DFT results

## CrInCu2O4 [P-3m1, No. 164]
r²SCAN+U results
per-axis rms displacement of Cu atoms from equilibrium at 298 K: 0.111 Å
per-axis rms displacement of In atoms from equilibrium at 298 K: 0.073 Å
per-axis rms displacement of Cr atoms from equilibrium at 298 K: 0.062 Å
per-axis rms displacement of O atoms from equilibrium at 298 K: 0.075 Å

## VAl4O7 [Cmcm, No. 63]
r²SCAN+U results
per-axis rms displacement of Al atoms from equilibrium at 298 K: 0.068 Å
per-axis rms displacement of V atoms from equilibrium at 298 K: 0.071 Å
per-axis rms displacement of O atoms from equilibrium at 298 K: 0.083 Å

## Co2Nb4N [Fd-3m, No. 227]
r²SCAN results
per-axis rms displacement of Nb atoms from equilibrium at 298 K: 0.060 Å
per-axis rms displacement of Co atoms from equilibrium at 298 K: 0.075 Å
per-axis rms displacement of N atoms from equilibrium at 298 K: 0.063 Å

## anti-PbCl2-type Rb2Te
r²SCAN+rVV10 results
per-axis rms displacement of Rb atoms from equilibrium at 298 K: 0.197 Å
per-axis rms displacement of Te atoms from equilibrium at 298 K: 0.178 Å

## perovskite CuRbF3 [I4/mcm, No. 140]
r²SCAN results
per-axis rms displacement of Rb atoms from equilibrium at 298 K: 0.111 Å
per-axis rms displacement of Cu atoms from equilibrium at 298 K: 0.092 Å
per-axis rms displacement of F atoms from equilibrium at 298 K: 0.117 Å

## AgBa2F8 [Immm, No. 71]
r²SCAN results
per-axis rms displacement of Ag atoms from equilibrium at 298 K: 0.101 Å
per-axis rms displacement of Ba atoms from equilibrium at 298 K: 0.102 Å
per-axis rms displacement of F atoms from equilibrium at 298 K: 0.140 Å

## perovskite EuLiH3
r²SCAN results
per-axis rms displacement of Li atoms from equilibrium at 298 K: 0.100 Å
per-axis rms displacement of Eu atoms from equilibrium at 298 K: 0.092 Å
per-axis rms displacement of H atoms from equilibrium at 298 K: 0.163 Å

## La4Ni3O8 [I4/mmm]
r²SCAN+U results
per-axis rms displacement of La atoms from equilibrium at 298 K: 0.073 Å
per-axis rms displacement of Ni atoms from equilibrium at 298 K: 0.088 Å
per-axis rms displacement of O atoms from equilibrium at 298 K: 0.086 Å

## MgSr3GeN4 [Pnna, No. 52]
r²SCAN results
per-axis rms displacement of Sr atoms from equilibrium at 298 K: 0.088 Å
per-axis rms displacement of Mg atoms from equilibrium at 298 K: 0.077 Å
per-axis rms displacement of Ge atoms from equilibrium at 298 K: 0.068 Å
per-axis rms displacement of N atoms from equilibrium at 298 K: 0.088 Å

## AuSe2O5 [C2/c, No. 15]
r²SCAN+rVV10 results
per-axis rms displacement of Au atoms from equilibrium at 298 K: 0.112 Å
per-axis rms displacement of Se atoms from equilibrium at 298 K: 0.107 Å
per-axis rms displacement of O atoms from equilibrium at 298 K: 0.128 Å

## ordered Mg0.4Cd0.6Se [I-4m2, No. 119]
r²SCAN+rVV10 results
per-axis rms displacement of Mg atoms from equilibrium at 298 K: 0.129 Å
per-axis rms displacement of Cd atoms from equilibrium at 298 K: 0.141 Å
per-axis rms displacement of Se atoms from equilibrium at 298 K: 0.122 Å

## MoTiCrO6 [P42nm, No. 102]
r²SCAN+U results
per-axis rms displacement of Cr atoms from equilibrium at 298 K: 0.055 Å
per-axis rms displacement of Ti atoms from equilibrium at 298 K: 0.079 Å
per-axis rms displacement of Mo atoms from equilibrium at 298 K: 0.063 Å
per-axis rms displacement of O atoms from equilibrium at 298 K: 0.069 Å